DFT results

L12 Ni3Si(100) deposited on cubic KZnF3(100), lattice match 2
functional: r²SCAN+rVV10
interface dipole: 0.610 eV